{"compound": "ordered KMgSb0.25As0.75", "space_group": "I4mm", "method": "PBEsol", "unit cell volume (24 atoms) [Å³]": 665.2}
{"compound": "orthorhombic-II ZrO2", "method": "r2SCAN", "unit cell volume (12 atoms) [Å³]": 121.3}
{"compound": "Rb2CaBr2I2", "space_group": "I4/mmm", "method": "PET-MAD-S 1.6 (machine-learned potential)", "unit cell volume [Å³]": 592.7, "number of formula units Z": 2}
{"compound": "CsPbF3 (cesium lead fluoride)", "space_group": "R3c", "method": "PBE", "unit cell volume (hexagonal axes, Z = 6) [Å³]": 699.0, "volume per atom [Å³]": 23.30}
{"compound": "Pd10AgAu intermetallic", "space_group": "P4/mmm", "method": "PBEsol", "unit cell volume [Å³]": 178.9, "number of formula units Z": 1}
{"compound": "TaWMo2S8 (tantalum tungsten molybdenum sulfide)", "space_group": "P3m1", "method": "GFN1-xTB (tight binding)", "remark": "doubtful: it relaxed to a cell whose proportions differ from the given one's by over 8%", "unit cell volume [Å³]": 208.1, "number of atoms in the cell": 12}
{"compound": "Y4TeS2", "space_group": "Cmcm", "method": "r²SCAN+rVV10", "unit cell volume (Z = 4) [Å³]": 685.2}
{"compound": "L12 NbRu3", "method": "r2SCAN", "unit cell volume [Å³]": 58.03, "number of atoms in the cell": 4}
{"compound": "NbReSi (niobium rhenium silicide)", "space_group": "P-62m", "method": "PBE", "unit cell volume [Å³]": 135.2, "number of atoms in the cell": 9}
{"compound": "CrAuSe4 (chromium gold selenide)", "space_group": "P2/m", "method": "GAM", "unit cell volume [Å³]": 150.7, "number of atoms in the cell": 6, "volume per atom [Å³]": 25.11}
{"compound": "LiBaInSb2 (lithium barium indium antimonide)", "space_group": "I-4m2", "method": "r²SCAN+rVV10", "unit cell volume [Å³]": 297.5, "number of formula units Z": 2}
{"compound": "Rb2GeBr4", "space_group": "I4/mmm", "method": "MS0", "unit cell volume (14 atoms) [Å³]": 520.8, "volume per atom [Å³]": 37.20}